Simulation summary

Crystal & Symmetry & Case & Functional & Remark & Result \\
\hline
monoclinic HfO2 & P21/c & La on Hf's site next to Sn on Hf's site & PBE0 & - & ε(0/-) − E$_{v}$ 1.35 eV; ε(-/3-) − E$_{v}$ 5.11 eV \\
Zn$_4$KP$_3$ & #166 & O-on-P substitution, Wyckoff 6c, x = 0, y = 0, z = 0.27 & r2SCAN with HSE06 band edges & - & ε(+/-) − E$_{v}$ 1.02 eV; E$_{c}$ − ε(+/-) 0.18 eV \\
Mg$_{2}$Ti$_{3}$O$_{8}$ & P6$_{3}$mc, hexagonal & fluorine on the oxygen site (FO), 6c site (0.16, 0.84, 0.27) & HSE & further charges may be stable & ε(+/0) − E$_{v}$ 3.79 eV; E$_{c}$ − ε(+/0) 0.61 eV \\
Sr3AlSb3 & Cmce & Te on Sb's site, site 16g at 0.16 0.21 0.62 & r2SCAN+rVV10 with HSE06 band edges & further charges may be stable & ε(+/0) − E$_{v}$ 1.00 eV; E$_{c}$ − ε(+/0) 0.02 eV \\
SrGa$_{2}$O$_{4}$ (strontium gallate) & P2$_{1}$/c, monoclinic & oxygen-site vacancy (VO), Wyckoff position 4e at (0.45, 0.14, 0.47) & DD-RSH-CAM & further charges may be stable & ε(2+/0) − E$_{v}$ 3.87 eV; E$_{c}$ − ε(2+/0) 2.74 eV \\
Ca$_{3}$Ge$_{2}$As$_{4}$ & P2$_{1}$/c, monoclinic & silicon on the arsenic site (SiAs), Wyckoff position 4e at (0.49, 0.2, 0.77) & HSE & - & ε(0/-) − E$_{v}$ 0.29 eV; E$_{c}$ − ε(0/-) 0.93 eV \\
α-silver gallate & - & silver-site vacancy (VAg) & r2SCAN with HSE06 band edges & - & ε(0/-) − E$_{v}$ 0.09 eV; E$_{c}$ − ε(0/-) 1.93 eV \\
marcasite-type RuTe2 & Pnnm & N on Te's site & r2SCAN with HSE06 band edges & further charges may be stable & ε(+/-) − E$_{v}$ 0.72 eV; E$_{c}$ − ε(+/-) 0.36 eV \\
wurtzite AlN & P63mc & Ca on Al's site next to Li on Al's site & HSE & - & ε(0/2-) − E$_{v}$ 1.66 eV; E$_{c}$ − ε(0/2-) 3.94 eV; ε(2-/3-) − E$_{v}$ 2.65 eV; E$_{c}$ − ε(2-/3-) 2.95 eV \\
RbLiHfS3 & Cmcm & Rb vacancy & HSE & further charges may be stable & ε(0/-) − E$_{v}$ 0.01 eV; E$_{c}$ − ε(0/-) 2.50 eV \\
chalcopyrite In$_{0.5}$Ga$_{0.5}$P & - & native phosphorus interstitial ($\mathrm{P_{i}}$) & HSE & - & ε(+/0) − E$_{v}$ 1.11 eV; E$_{c}$ − ε(+/0) 0.85 eV; ε(0/-) − E$_{v}$ 1.33 eV; E$_{c}$ − ε(0/-) 0.64 eV \\
ordered Mg$_{0.75}$Zn$_{0.25}$O & Pmmm, orthorhombic & native oxygen interstitial ($\mathrm{O_{i}}$) & r2SCAN with HSE06 band edges & - & ε(0/-) − E$_{v}$ 3.93 eV; E$_{c}$ − ε(0/-) 0.95 eV; ε(-/2-) − E$_{v}$ 3.94 eV; E$_{c}$ − ε(-/2-) 0.94 eV \\
low quartz (silicon(IV) oxide) & - & vacancy–hydrogen complex ($\mathrm{V_{Si}}$–$\mathrm{H_{i}}$) & PBE0 & v_Si–H_i(-1) may not be converged & ε(0/-) − E$_{v}$ 3.79 eV; ε(-/2-) − E$_{v}$ 4.80 eV \\
Ba$_{2}$ZnSb$_{2}$ & Ibam, orthorhombic & potassium on the barium site (KBa) & r2SCAN+rVV10 with HSE06 band edges & - & ε(0/-) − E$_{v}$ 0.02 eV; E$_{c}$ − ε(0/-) 0.78 eV \\
ordered Ga$_{0.25}$Al$_{0.75}$N & Cm, monoclinic & silicon on the gallium site (SiGa) & HSE & - & ε(+/0) − E$_{v}$ 4.84 eV; E$_{c}$ − ε(+/0) 0.05 eV \\
Lu3B5O12 & Pmna & interstitial O & r2SCAN with HSE06 band edges & - & ε(2+/+) − E$_{v}$ 0.64 eV; E$_{c}$ − ε(2+/+) 6.53 eV; ε(+/0) − E$_{v}$ 1.10 eV; E$_{c}$ − ε(+/0) 6.07 eV; ε(0/-) − E$_{v}$ 3.46 eV; E$_{c}$ − ε(0/-) 3.71 eV \\
double perovskite Sr$_{2}$NdTaO$_{6}$ & - & oxygen-site vacancy (VO), Wyckoff position 4e at (0.18, 0.04, 0.27) & r2SCAN with HSE06 band edges & further charges may be stable; 4f levels left out & ε(2+/+) − E$_{v}$ 3.52 eV; E$_{c}$ − ε(2+/+) 1.75 eV; ε(+/0) − E$_{v}$ 4.41 eV; E$_{c}$ − ε(+/0) 0.86 eV \\
Sr2GaNbO6 & I4/m & Ga vacancy & HSE & - & ε(+/3-) − E$_{v}$ 1.34 eV; E$_{c}$ − ε(+/3-) 3.62 eV \\
amorphous La$_{40}$O$_{60}$ (at.%) & - & cobalt on the lanthanum site (CoLa), mean value for the sites sampled & HSE & this method failed its lab check; a learned potential made the glass & ε(+/0) − E$_{v}$ 0.71 eV; E$_{c}$ − ε(+/0) 4.04 eV; ε(0/-) − E$_{v}$ 1.84 eV; E$_{c}$ − ε(0/-) 2.92 eV; ε(-/2-) − E$_{v}$ 3.66 eV; E$_{c}$ − ε(-/2-) 1.10 eV \\
LaRhO3 & Pnma & C on O's site, site 4c at 0.48 0.25 0.6 & r2SCAN with HSE06 band edges & further charges may be stable & ε(+/0) − E$_{v}$ 1.24 eV; E$_{c}$ − ε(+/0) 0.89 eV \\
Mg$_{5}$(BO$_{3}$)$_{3}$F & Pnma, orthorhombic & hydrogen interstitial defect ($\mathrm{H_{i}}$) & HSE & - & ε(+/-) − E$_{v}$ 4.16 eV; E$_{c}$ − ε(+/-) 3.11 eV \\
ordered Cd$_{0.5}$Zn$_{0.5}$Se & P3m1, trigonal & lithium on the cadmium site (LiCd) & HSE & - & ε(0/-) − E$_{v}$ 0.11 eV; E$_{c}$ − ε(0/-) 1.65 eV \\
SrSn(PO4)2 & C2/c & interstitial H & r2SCAN with HSE06 band edges & - & ε(+/-) − E$_{v}$ 4.21 eV; E$_{c}$ − ε(+/-) 1.62 eV \\
CuAu-type In$_{0.5}$Ga$_{0.5}$As & - & silicon–vacancy complex (SiGa–VIn), atomically ordered alloy & HSE & Si_Ga–v_In(+1) can rearrange into a lower defect; Si_Ga–v_In can rearrange into a lower defect; at or just beyond a band edge in HSE06 & ε(+/0) − E$_{v}$ -0.08 eV; E$_{c}$ − ε(+/0) 0.71 eV \\